Calculated properties

With DFT (PBEsol), we obtain for CaInF6 [Fm-3m] a cell volume V of 639.5 Å³, a number of atoms in the cell of 32 and a volume per atom of 19.99 Å³.

Calculations on tetragonal MoPb₂ [#139] with DFT (PBEsol) yield a volume of the conventional unit cell (Z = 2) of 129.1 Å³.